{"compound": "Pm2SCl2", "space_group": "R-3m", "method": "rev-vdW-DF2", "cell volume (hexagonal axes) [Å³]": 384.1, "number of formula units Z": 3}
{"compound": "HfVSi2Ge2", "space_group": "F222", "method": "DFT (PBEsol)", "cell volume [Å³]": 359.6, "number of atoms in the cell": 24, "volume per atom [Å³]": 14.98}
{"compound": "La3Ta2N5O2", "space_group": "I4/mmm", "method": "DFT (PBEsol)", "cell volume (24 atoms) [Å³]": 336.6}
{"compound": "LuIr", "space_group": "P6_3/mmc", "method": "DFT (r2SCAN)", "cell volume [Å³]": 85.99, "number of formula units Z": 2}
{"compound": "ThI2Cl2", "space_group": "I2_12_12_1", "method": "DFT (PBE)", "cell volume [Å³]": 2265, "number of formula units Z": 8}
{"compound": "Ag3GaSnO5", "space_group": "I4mm", "method": "r2SCAN+rVV10", "cell volume [Å³]": 270.8, "number of atoms in the cell": 20}
{"compound": "ordered MnGe0.25Si0.75", "space_group": "R3", "method": "DFT (r2SCAN)", "cell volume (hexagonal axes) [Å³]": 293.0, "number of atoms in the cell": 24}
{"compound": "Fe2P-type Pt2Ge", "method": "DFT (PBE)", "cell volume [Å³]": 142.4, "number of formula units Z": 3}
{"compound": "MgW5Se8", "space_group": "F-43m", "method": "DFT (PBEsol)", "cell volume (56 atoms) [Å³]": 1188}
{"compound": "Sc4GaN3", "space_group": "P63/mmc", "method": "DFT (r2SCAN)", "cell volume (Z = 2) [Å³]": 216.5, "volume per atom [Å³]": 13.53}
{"compound": "NiNb3S6", "space_group": "P6322", "method": "DFT (r2SCAN)", "cell volume [Å³]": 348.8, "number of atoms in the cell": 20}
{"compound": "HfZr2SiO8", "space_group": "Cm", "method": "DFT (r2SCAN)", "cell volume [Å³]": 306.9, "number of atoms in the cell": 24, "volume per atom [Å³]": 12.79}
{"compound": "Sr2BeN2", "space_group": "I4/mmm", "method": "DFT (PBEsol)", "cell volume (10 atoms) [Å³]": 169.0, "volume per atom [Å³]": 16.90}
{"compound": "ZnInAlSe4", "space_group": "R3m", "method": "r2SCAN+rVV10", "cell volume (hexagonal axes) [Å³]": 514.7, "number of atoms in the cell": 21}
{"compound": "V3PdCd8", "space_group": "P4/mmm", "method": "DFT (PBE)", "remark": "not the ground state", "cell volume (12 atoms) [Å³]": 233.0, "volume per atom [Å³]": 19.41}
{"compound": "copper manganese tin sulfide", "space_group": "Fmm2", "method": "r2SCAN+rVV10", "cell volume (32 atoms) [Å³]": 641.7, "volume per atom [Å³]": 20.05}
{"compound": "MgCdSnSeS2", "space_group": "Cm", "method": "PET-OMat-S (machine-learned potential)", "cell volume [Å³]": 535.8, "number of atoms in the cell": 24}
{"compound": "PdNi4AlP", "space_group": "P4/mmm", "method": "rVV10", "cell volume (7 atoms) [Å³]": 87.32}
{"compound": "ordered Cd0.5Mg0.5S0.25Te0.75", "space_group": "Cm", "method": "DFT (PBEsol)", "cell volume [Å³]": 496.2, "number of atoms in the cell": 16}
{"compound": "La2Pd3AgSb4", "space_group": "P-4m2", "method": "DFT (r2SCAN)", "cell volume (Z = 1) [Å³]": 234.5}
{"compound": "Na4SnP6O18", "space_group": "P1", "method": "r2SCAN+rVV10", "cell volume (29 atoms) [Å³]": 394.7}
{"compound": "Cu3Ga2", "space_group": "P-3m1", "method": "DFT (PBEsol)", "cell volume [Å³]": 69.25, "number of formula units Z": 1}
{"compound": "MoIn32Sn15Te16", "space_group": "P-4", "method": "r2SCAN+rVV10", "cell volume (64 atoms) [Å³]": 2294, "volume per atom [Å³]": 35.84}
{"compound": "Sc2ZnTiO6", "space_group": "R-3", "method": "B1WC", "cell volume (hexagonal axes) [Å³]": 331.5, "number of formula units Z": 3}
{"compound": "Hf4CrC2Te", "space_group": "P-6m2", "method": "DFT (r2SCAN)", "remark": "doubtful", "cell volume (Z = 1) [Å³]": 135.9}
{"compound": "Nb3In", "space_group": "P6_3/mmc", "method": "AM05", "cell volume [Å³]": 147.8, "number of formula units Z": 2, "volume per atom [Å³]": 18.48}
{"compound": "HgZn6Se7", "space_group": "R3m", "method": "DFT (r2SCAN)", "cell volume (hexagonal axes, 42 atoms) [Å³]": 991.9}
{"compound": "Cs3Mo2O7Br", "space_group": "P6_3/mmc", "method": "DFT (r2SCAN)", "cell volume [Å³]": 594.9, "number of atoms in the cell": 26}
{"compound": "K2TaNbS6", "space_group": "Fm-3m", "method": "PET-MAD-S 1.6+D3(BJ) (machine-learned potential)", "cell volume [Å³]": 902.8, "number of formula units Z": 4}
{"compound": "Ca6BiSiN2", "space_group": "Fm-3m", "method": "DFT (LDA)", "cell volume (Z = 4) [Å³]": 860.3}
{"compound": "Hg3Se2Cl2", "space_group": "I2_13", "method": "r2SCAN+rVV10", "cell volume [Å³]": 743.1, "number of atoms in the cell": 28, "volume per atom [Å³]": 26.54}
{"compound": "yttrium hydroxysulfate", "space_group": "P2_1/c", "method": "DFT (r2SCAN)", "cell volume [Å³]": 707.8, "number of atoms in the cell": 64}